Formula	Space group	Case	Functional	Result
SrAu3Ga5	Cmcm, orthorhombic	-	DFT (r2SCAN)	ρλ figure of merit along the worst transport axis 31.6 ×10⁻¹⁶ Ω m²
Ca4InSb	P4/mmm	(101) surface, 4.3 Å film	DFT (r2SCAN)	surface IP 2.49 eV
FeSnNi6	P4/mmm, tetragonal	-	DFT (r2SCAN)	mass per unit volume 9.310 g/cm^3; mean nearest-neighbor separation 2.500 angstrom; lattice constant a 3.620 angstrom; unit-cell edge length c 14.34 angstrom; average distance from the Fe site to its 12 nearest neighbors 2.501 angstrom
zinc-blende cadmium(II) telluride	F-43m, cubic	complex of substitutional Ag on the Cd site and substitutional Na on the Cd site	hybrid DFT (HSE06)	pair binding energy (> 0 is attractive) for (Ag_Cd–Na_Cd)^0 from Ag_Cd^0 + Na_Cd^- + h⁺ 0.77 eV; pair binding energy (> 0 is attractive) for (Ag_Cd–Na_Cd)^2- from Ag_Cd^- + Na_Cd^- -0.32 eV
Ti2Pt2AlSb	I-42d, tetragonal	at T = 600 K	DFT (r2SCAN)	wavenumber below which vibrational modes carry 50% of the heat current 51 cm^-1; wavenumber below which vibrational modes carry 90% of the heat current 105 cm^-1
LaY2ScSe6	R3, rhombohedral	-	r2SCAN and r2SCAN+rVV10	total (electronic + ionic) dielectric constant 17.4
BiAlO3	Pcca, orthorhombic	-	DFT (r2SCAN)	magnetic moment 0.00 Bohr magnetons per atom
AgMg2InSe4	I-42m, tetragonal	-	r2SCAN and r2SCAN+rVV10	ordinary refractive index 2.376; refractive index for light polarized along the c axis 2.344
Li2PdIn	F-43m	-	DFT (PBEsol)	lattice constant a 6.310 angstrom; mass per unit volume 6.216 g/cm^3; mean nearest-neighbor separation 2.732 angstrom
1T-niobium(IV) sulfide	-	-	PBEsol+DMFT	max. long-lived d moment (PM state) 0.136 Bohr magnetons; highest instantaneous on-site magnetic moment of the d electrons 1.677 Bohr magnetons; ratio of the quasiparticle effective mass to the band mass 1.104
TbFe6Sn6	Cmcm	-	DFT (r2SCAN)	dNN(Fe–Fe) 2.70 angstrom; nearest-neighbour Fe–Sn distance 2.71 angstrom; nearest-neighbour Tb–Sn distance 3.02 angstrom
Cs2LiCuCl6	I4/mmm	-	r2SCAN+rVV10	abs(CQ) for Li 0.317 MHz; Li NQR frequency ν_NQR (highest line) 0.158 MHz; principal EFG component Vzz at the Cu site -16.2 ×10²¹ V/m²; Cu quadrupolar asymmetry parameter ηQ 0.00; abs(CQ) for Cu 86.4 MHz; Cu NQR frequency ν_NQR (highest line) 43.2 MHz